- Li5NBr2 (Immm, #71): r2SCAN meta-GGA frequency of the lowest Γ-point optical mode (negative values denote imaginary frequencies) 81.93 1/cm, ⟨ε_∞⟩ 3.451, static refractive index n(0) averaged over directions 1.858